Computed values

Q: What does B3LYP give for InMnNi₂ (space group #225)?
A: The unit cell volume (16 atoms) is 232.6 Å³.

Task: estimate the PBE result for Co₁₁MnTb₂P₇ (space group #6).
Answer: volume of the unit cell 253.1 Å³ and number of atoms in the cell 21

Q: What does LAK give for AlB2-type VB₂ (space group #191)?
A: The conventional cell volume (Z = 1) is 23.73 Å³.

Q: What does Stillinger-Weber (force field) give for Hg₄Se₃S (space group #8)?
A: The volume of the unit cell (16 atoms) is 437.5 Å³.

Task: estimate the AM05 result for CdSiPBi (space group #24).
Answer: volume of the unit cell 423.4 Å³, number of atoms in the cell 16 and volume per atom 26.46 Å³

Q: What does PBEsol give for Ta₂LuLaO₈ (space group #3)?
A: The unit cell volume is 152.5 Å³ and the number of atoms in the cell is 12.

Task: estimate the r²SCAN+rVV10 result for Ba₂P (space group #166).
Answer: volume of the conventional unit cell (hexagonal axes, Z = 3) 434.5 Å³

Task: estimate the OFR2 result for AgTi (space group #123).
Answer: unit cell volume (2 atoms) 32.90 Å³